Calculated properties

Crystal, Space group, Theory, Unit-cell volume (Z = 1) [Å³]
trigonal TaMoSi₂C₄, P3m1, GGA-PBEsol, 93.83